DFT results

1. tetragonal BaSiAs2 (space group I-42d, No. 122): HSE06+D3 calculated min. direct gap 0.88 eV, calculated density 5.14 g/cm³, energy relative to the most stable decomposition products 21 meV/atom
2. monoclinic CuMoO3 (copper molybdenum oxide) (space group C2/c, No. 15): r²SCAN calculated min. direct gap 1.48 eV
3. rhombohedral silver hexafluoroarsenate (space group R-3, No. 148): HSE06 calculated min. direct gap 4.49 eV, calculated band gap including spin-orbit coupling 4.39 eV
4. monoclinic FeGa2VO6 (iron gallium vanadium oxide) (space group C2/c, No. 15): HSE06 calculated min. direct gap 1.38 eV
5. orthorhombic yttrium chromate(VI) (space group C222, No. 21): HSE06 calculated min. direct gap 3.67 eV
6. trigonal Bi4GeTe7 (space group P-3m1, No. 164): HSE06 calculated min. direct gap 0.95 eV [expt.: band gap 0.22 eV (0 K)]
7. orthorhombic lanthanum metaphosphate (space group C222_1, No. 20): HSE06 calculated min. direct gap 7.50 eV, calculated band gap including spin-orbit coupling 7.47 eV
8. monoclinic Cs2Mg3H8 (cesium magnesium hydride) (space group C2/m, No. 12): r²SCAN calculated min. direct gap 3.51 eV
9. tetragonal SrMgSF2 (space group P4mm, No. 99): r²SCAN calculated min. direct gap 3.96 eV
10. orthorhombic LiMgIn3P4 (lithium magnesium indium phosphide) (space group I222, No. 23): HSE06 calculated min. direct gap 1.77 eV
11. triclinic La3Mg4Sb5O21 (space group P1, No. 1): HSE06 calculated min. direct gap 3.51 eV
12. cubic sodium antimonide: HSE06 calculated min. direct gap 1.15 eV, calculated band gap including spin-orbit coupling 0.96 eV, calculated smallest direct gap including spin–orbit coupling (SOC) 0.96 eV [expt.: Na3Sb (hexagonal, Na3As type, P63/mmc): band gap 1.1 eV (n-type); Na3Sb (hexagonal, P63/mmc): band gap 1.1 eV (n-type photocathode)]